Compound & Symmetry & Functional & Result \\
\hline
NaLaUS₄ & Imma & r²SCAN+rVV10 & electrons per atom (filled shells, La 5d) 1.7; electrons per atom (filled shells, La 4f) 0.2; band centre from the valence band top (filled shells, La 4f) -2.55 eV; electrons per atom (filled shells, U 6d) 2.3; electrons per atom (filled shells, U 5f) 2.8; band centre from the valence band top (filled shells, U 5f) -1.41 eV \\
C₁₃H₁₈BrClO₃ & P2₁ & r²SCAN+rVV10 & electrons per atom (filled shells, C 2p) 2.8; band centre from the valence band top (filled shells, C 2p) -4.11 eV; electrons per atom (filled shells, H 1s) 0.7; band centre from the valence band top (filled shells, H 1s) -4.47 eV; electrons per atom (filled shells, O 2p) 4.5; band centre from the valence band top (filled shells, O 2p) -3.04 eV \\
KGeBS₄ & P2₁ & r²SCAN & electrons per atom (filled shells, K 3p) 6.0; band centre from the valence band top (filled shells, K 3p) -13.10 eV; electrons per atom (filled shells, Ge 4s) 1.2; band centre from the valence band top (filled shells, Ge 4s) -10.03 eV; electrons per atom (filled shells, Ge 4p) 2.2; electrons per atom (filled shells, B 2p) 2.3 \\
K₂LiPuCl₅ & Cmc2₁ & r²SCAN+U & electrons per atom (filled shells, K 3p) 5.9; band centre from the valence band top (filled shells, K 3p) -15.78 eV; electrons per atom (filled shells, Pu 6d) 1.0; band centre from the valence band top (filled shells, Pu 6d) -6.12 eV; electrons per atom (filled shells, Pu 5f) 6.0; band centre from the valence band top (filled shells, Pu 5f) -0.51 eV \\